* MgSi5 (P-6m2): r2SCAN+rVV10 conventional cell volume 89.93 Å³, number of formula units Z 1, volume per atom 14.99 Å³
* Ni3Pt3Fe2 (P4mm): DFT (PBEsol) cell volume (8 atoms) 100.6 Å³
* Mo2VS3Se3 (P3m1): rVV10 volume of the conventional unit cell 175.9 Å³, number of atoms in the cell 9
* AlCu2Ti (P4/mmm): PET-OMAD-S (machine-learned potential) cell volume (Z = 1) 54.13 Å³
* In3Ag8Sb (R3m): HSEsol unit cell volume (hexagonal axes) 705.2 Å³, number of atoms in the cell 36, volume per atom 19.59 Å³
* ZnGaHf (Imma): HISS cell volume 197.0 Å³, number of formula units Z 4, volume per atom 16.42 Å³
* SnGeSi14 (R3): SevenNet-0 (machine-learned potential) conventional cell volume (hexagonal axes) 940.8 Å³, number of atoms in the cell 48
* IrHfAs (Pnma): r2SCAN+rVV10 conventional cell volume 193.9 Å³, number of formula units Z 4